Simulation summary

Within r2SCAN with HSE06 band edges, a substitutional oxygen impurity at the arsenic site in Ti2Rh2SbAs [Pm] (Wyckoff site 1a, x = 0.25, y = 0, z = 0.24) (remark: further charges may be stable) is found to have a (0/−1) charge transition level above the VBM of 0.34 eV, a (0/−1) charge transition level below the CBM of 1.16 eV, a (−1/−2) charge transition level above the VBM of 0.80 eV, a (−1/−2) charge transition level below the CBM of 0.69 eV, a (−2/−3) charge transition level above the VBM of 1.10 eV and a (−2/−3) charge transition level below the CBM of 0.40 eV.